Q: What does r2SCAN+rVV10 give for C16H18N2O (P-1)?
A: The bulk modulus is 10 GPa.

Q: What does BLYP give for perovskite KNiF3 (Pm-3m)?
A: The bulk modulus is 71 GPa.
In the lab, it shows a bulk modulus of 83.41 GPa (perovskite, 298 K, isothermal, ultrasonic pulse).

Q: What does r2SCAN meta-GGA give for In5Ag6Ca3 (Immm)?
A: The bulk modulus is 60 GPa.

Task: estimate the r2SCAN meta-GGA result for Ca2C (P4/mmm).
Answer: bulk modulus 29 GPa

Task: estimate the r2SCAN meta-GGA result for Rh6TlSb4 (P-6m2).
Answer: bulk modulus 152 GPa

Task: estimate the r2SCAN meta-GGA result for MoLaGe3 (P63/mmc).
Answer: bulk modulus 117 GPa

Q: What does r2SCAN+U+rVV10 give for vacancy-ordered double perovskite WCs2Cl6 (Fm-3m)?
A: The bulk modulus is 16 GPa.

Q: What does r2SCAN meta-GGA give for V2CSb (R-3m)?
A: The bulk modulus is 148 GPa.

Q: What does r2SCAN meta-GGA give for TaGaTe2 (P-6m2)?
A: The bulk modulus is 45 GPa.

Q: What does r2SCAN meta-GGA give for Al2AuNi3Zr2 (P3m1)?
A: The bulk modulus is 159 GPa.

Q: What does PET-MAD-S 1.6 (machine-learned potential) give for Al4NP2Sb (Pmm2)?
A: The bulk modulus is 85 GPa.

Task: estimate the r2SCAN+U result for Ca2Ni2O5 (Pbam).
Answer: bulk modulus 123 GPa

Q: What does MACE-MPA-0 (machine-learned potential) give for BiAu3Mg4 (R-3m)?
A: The bulk modulus is 56 GPa.

Q: What does r2SCAN meta-GGA give for AuSr2Sb (Fm-3m)?
A: The bulk modulus is 41 GPa.

Task: estimate the DFT (PBEsol) result for Pd2RuW2Si4 (P3m1).
Answer: bulk modulus 181 GPa

Task: estimate the r2SCAN+U result for VAlO3 (P21/m).
Answer: bulk modulus 137 GPa